LaCo2B6 [#71]
functional: r²SCAN
formation energy: -0.40 eV/atom

C14H18N4O12Zn [#2]
functional: r2SCAN+rVV10
mean electron effective mass: 2.40 m_e

MgRuGe4 [#140]
functional: r²SCAN
volume: 16.9 Å³/atom

ZnThN2 [#62]
functional: HSE
volume: 15.1 Å³/atom

Mg5Rh6Sb [#71]
functional: r²SCAN
plasma frequency: 4.83 eV
rms Fermi velocity: 6.61 ×10⁵ m/s
resistivity times mean free path: 14.4 ×10⁻¹⁶ Ω m²
lowest plasma frequency: 4.60 eV
highest plasma frequency: 4.99 eV
resistivity times mean free path along best axis: 13.4 ×10⁻¹⁶ Ω m²

MnSnSb(111) surface [#69], Sn-terminated, with Mn beneath
functional: r²SCAN
work function: 4.16 eV

LiInTe2 [#115]
functional: AMSET (on r2SCAN's bands)
mobility of electrons in the cell: 198.4 cm²/(V s)
mobility of holes in the cell: 38.6 cm²/(V s)

Ba2MgC6O6N6 [#148], n-type carriers
functional: r2SCAN with spin–orbit coupling
Seebeck coefficient at 300 K (doping 1e+18 per cm³): -661 μV/K
Seebeck coefficient at 300 K (doping 1e+19 per cm³): -463 μV/K
Seebeck coefficient at 300 K (doping 1e+20 per cm³): -269 μV/K
Seebeck coefficient at 300 K (doping 1e+21 per cm³): -100 μV/K

ZrFeNi4 [#216]
functional: r2SCAN-L
net magnetic moment: 0.64 μB/atom

Ba2SeH2 [#139]
functional: PET-MAD-S 1.6 (machine-learned potential)
lowest optical phonon at the zone centre (negative if imaginary): 76.99 cm⁻¹

K2TeBr4 [#139]
functional: RS-DDH
theoretical smallest direct gap: 3.809 eV

C9H14O5 [#4]
functional: r2SCAN+rVV10 shifted to the HSE06 gap
refractive index at long wavelengths: 1.56
electronic permittivity: 2.44
refractive index at 589 nm: 1.57
birefringence at long wavelengths: 0.040
birefringence at 589 nm: 0.043
Abbe number: 73